First-principles data

Compound & Space group & Case & Method & Result \\
\hline
SrLaTcN4 & P21/m & - & r2SCAN & electron density of states mass 2.5 m_e; effective density of conduction states at 300 K 9.8e+19 per cm³; distance to the next conduction band 0.34 eV; hole mass 7.0 m_e; hole density of states mass 7.9 m_e; effective density of valence states at 300 K 5.6e+20 per cm³ \\
La2PbI2 & R-3m & sheet, 2 layers & r2SCAN+D3(BJ) & cleavage energy 0.2 J/m² \\